DFT results

Within PET-OMat-S (machine-learned potential), S3 Se2 Te1 Zn6 (R3m, No. 160) (+3% shear strain between [0001] and [1-100]) is found to have an energy difference ΔE with respect to the unstrained lattice of 1.518 meV per atom and a shear stress τ of 0.709 GPa. chalcopyrite CdSnP2 (I-42d, No. 122) (+1.5% biaxial strain in the (001) plane) was studied in r²SCAN, where its energy difference ΔE with respect to the unstrained lattice equals 2.767 meV per atom and its average in-plane normal stress (+ tensile, − compressive) equals 1.196 GPa. Cu1 Ga2 Li1 S2 Se2 (C2, No. 5) (+2.4% biaxial strain in the (010) plane, other dimensions held) was studied in GGA-PBEsol, where its energy difference ΔE with respect to the unstrained lattice equals 8.831 meV per atom and its average in-plane normal stress (+ tensile, − compressive) equals 2.742 GPa. As3 Ga1 In5 Sb3 (Pmm2, No. 25) (+1.5% biaxial strain in the (100) plane, other dimensions held) was studied in r²SCAN, where its energy difference ΔE with respect to the unstrained lattice equals 5.075 meV per atom and its average in-plane normal stress (+ tensile, − compressive) equals 1.737 GPa. Within PET-OMAD-S (machine-learned potential), Al3 Nb2 Pt1 (Cmmm, No. 65) (+2% biaxial strain in the (001) plane) is found to have an energy difference ΔE with respect to the unstrained lattice of 8.542 meV per atom and an average in-plane normal stress (+ tensile, − compressive) of 4.351 GPa. HTT La2NiO4 (+1.8% shear strain between [100] and [001]) was studied in GGA-PBEsol (remark: not the ground state; doubtful), where its energy difference ΔE with respect to the unstrained lattice equals 0.839 meV per atom and its shear stress τ equals 1.156 GPa. Within MACE-MPA-0 (machine-learned potential), Cd6 Se1 Te5 (Cm, No. 8) (+2.25% biaxial strain in the (010) plane, other dimensions held) is found to have an energy difference ΔE with respect to the unstrained lattice of 8.353 meV per atom and an average in-plane normal stress (+ tensile, − compressive) of 1.603 GPa. La4NiO8 (Cmmm) (+3% shear strain between [010] and [001]) was studied in GGA-PBEsol, where its energy difference ΔE with respect to the unstrained lattice equals -1.691 meV per atom and its shear stress τ equals 2.161 GPa. In3Al3P5Sb (P3m1) (+3% biaxial strain in the (10-10) plane, other dimensions held) was studied in MACE-MPA-0 (machine-learned potential), where its energy difference ΔE with respect to the unstrained lattice equals 21.97 meV per atom and its average in-plane normal stress (+ tensile, − compressive) equals 4.424 GPa. O2 Ru2 S4 Sr1 (C2, No. 5) (+1% biaxial strain in the (001) plane) was studied in MACE-MPA-0 (machine-learned potential) (remark: doubtful: it relaxed to a cell whose proportions differ from the given one's by over 8%), where its energy difference ΔE with respect to the unstrained lattice equals 0.267 meV per atom and its average in-plane normal stress (+ tensile, − compressive) equals 0.261 GPa. F4 Pd1 (Fdd2, No. 43) (+2.4% biaxial strain in the (001) plane) was studied in MACE-MPA-0+D3(BJ) (machine-learned potential), where its energy difference ΔE with respect to the unstrained lattice equals 3.764 meV per atom and its average in-plane normal stress (+ tensile, − compressive) equals 1.889 GPa. Within optPBE-vdW, H6 Mg2 Sr1 (P-31m, No. 162) (-0.75% biaxial strain in the (11-20) plane) is found to have an energy difference ΔE with respect to the unstrained lattice of 0.406 meV per atom and an average in-plane normal stress (+ tensile, − compressive) of -0.519 GPa. Ag1 Cd2 In1 S4 (I-42m, No. 121) (-4.5% biaxial strain in the (001) plane) was studied in GGA-PBEsol, where its energy difference ΔE with respect to the unstrained lattice equals 15.90 meV per atom and its average in-plane normal stress (+ tensile, − compressive) equals -2.392 GPa. Within r2SCAN-L, stannite Cu2HgSnS4 (-3% biaxial strain in the (001) plane, other dimensions held) is found to have an energy difference ΔE with respect to the unstrained lattice of 19.52 meV per atom and an average in-plane normal stress (+ tensile, − compressive) of -4.936 GPa. Within LDA, beta-HgS (-3.6% uniaxial strain along [111]) is found to have an energy difference ΔE with respect to the unstrained lattice of 5.057 meV per atom and a tension-positive uniaxial stress of -1.689 GPa. Within PBEsol+D3, As1 Ca4 O1 Sb1 (I4mm, No. 107) (+1.6% biaxial strain in the (100) plane) is found to have an energy difference ΔE with respect to the unstrained lattice of 4.341 meV per atom and an average in-plane normal stress (+ tensile, − compressive) of 1.797 GPa. C4 Hf1 Mo1 Si2 (P3m1, No. 156) (+1% biaxial strain in the (0001) plane) was studied in HSE, where its energy difference ΔE with respect to the unstrained lattice equals 3.166 meV per atom and its average in-plane normal stress (+ tensile, − compressive) equals 4.096 GPa. Within r²SCAN, Mn3 Rh1 (Pm-3m, No. 221) (+2.25% biaxial strain in the (001) plane, other dimensions held) (remark: doubtful) is found to have an energy difference ΔE with respect to the unstrained lattice of -185.8 meV per atom and an average in-plane normal stress (+ tensile, − compressive) of -29.32 GPa. ordered LiIn0.5Ga0.5Se2 (I-4, No. 82) (+2% uniaxial strain along [001]) was studied in rev-vdW-DF2, where its energy difference ΔE with respect to the unstrained lattice equals 0.736 meV per atom and its tension-positive uniaxial stress equals 0.495 GPa. Within r²SCAN, ordered ZnGa1.5Al0.5O4 (R-3m, No. 166) (-1.5% biaxial strain in the (0001) plane) is found to have an energy difference ΔE with respect to the unstrained lattice of 6.126 meV per atom and an average in-plane normal stress (+ tensile, − compressive) of -6.609 GPa. Within MEAM (force field), Co3 Ni4 (I4/mmm, No. 139) (+2.4% uniaxial strain along [001], other dimensions held) is found to have an energy difference ΔE with respect to the unstrained lattice of 5.331 meV per atom and a tension-positive uniaxial stress of 6.348 GPa. Within SevenNet-0 (machine-learned potential), Cs2 O6 Rb1 Rh1 (Fm-3m, No. 225) (-1% biaxial strain in the (001) plane) is found to have an energy difference ΔE with respect to the unstrained lattice of 0.678 meV per atom and an average in-plane normal stress (+ tensile, − compressive) of -0.512 GPa. SiGe3 (P3m1) (+1.5% biaxial strain in the (0001) plane) was studied in Tersoff (force field), where its energy difference ΔE with respect to the unstrained lattice equals 5.767 meV per atom and its average in-plane normal stress (+ tensile, − compressive) equals 2.743 GPa. Within r²SCAN, Cd1 S1 (R3m, No. 160) (+2.25% biaxial strain in the (0001) plane, other dimensions held) is found to have an energy difference ΔE with respect to the unstrained lattice of 10.53 meV per atom and an average in-plane normal stress (+ tensile, − compressive) of 2.816 GPa.